## Ca2Au9Zn2Sn (C222)
r2SCAN results
states at the Fermi level per eV per atom of its element (Ca 3d): 0.40
states at the Fermi level per eV per atom of its element (Au 5d): 0.088
states at the Fermi level per eV per atom of its element (Zn 3d): 0.008
states at the Fermi level per eV per atom of its element (Sn 5s): 0.14
states at the Fermi level per eV per atom of its element (Sn 5p): 0.50

## NaScF4 (P31)
r2SCAN results
nearest neighbours (Sc–F): 2.02 Å
nearest neighbours (Na–F): 2.28 Å